First-principles data

| compound | symmetry | case | observed | functional | remark | total magnetic moment per atom [μB/atom] |
|---|---|---|---|---|---|---|
| monoclinic Ga1 S1 | No. 12 | - | - | rev-vdW-DF2 | - | 0.00 |
| tetragonal Mo1 Ti2 | No. 139 | - | - | r2SCAN | - | 0.29 |
| triclinic Cr1 O8 S2 | No. 1 | - | - | r2SCAN+U | - | 0.18 |
| beta-Mo<sub>2</sub>N | - | - | - | vdW-DF-cx | - | 0.00 |
| tetragonal Bi2 La4 Sn1 | No. 122 | - | - | r2SCAN+rVV10 | - | 0.26 |
| trigonal Mn1 Se2 | No. 164 | constrained to the MnS<sub>2</sub> lattice | Mn1 Se2 (P-3m1): saturation moment per atom = 1.3 μB (monolayer, film, approximate, MBE-grown on GaSe-seeded GaAs) | LAK | - | 1.01 |
| La3Ag2Ga | P-3m1 | - | - | r2SCAN | - | 0.07 |
| Sm2Mn3Sb4S12 | C2/m | - | - | r2SCAN+D3 | D3 may have made this false; in its own antiferromagnetic order; 4f moments left out | 0.00 |
| trigonal Mn1 O2 S1 Se1 Sr2 Zn1 | No. 156 | SL with (m, n) = (1, 1) | - | PBEsol | - | 0.62 |
| γ′-Ni<sub>3</sub>Al | - | - | saturation moment per atom = 0.0575 μB (L12) | optB88-vdW | - | 0.17 |
| tetragonal Fe1 Pd15 Sn4 | No. 123 | - | - | r2SCAN | - | 0.24 |
| triclinic Cs8 F48 H8 Hg7 Ru1 | No. 1 | - | - | r2SCAN | the magnetic order is undecided | 0.05 |
| Ta2Mn3Ge | P63/mmc | - | - | r2SCAN | - | 0.00 |
| V<sub>2</sub>GeC MAX phase | - | - | - | r2SCAN | - | 0.00 |
| β-Co<sub>2</sub>As<sub>2</sub>O<sub>7</sub> | No. 12 | external pressure of 15 GPa | - | PBEsol+U+SOC | - | 0.54 |
| tetragonal Cr1 Fe1 Ge1 Se4 | No. 91 | - | - | r2SCAN | - | 0.88 |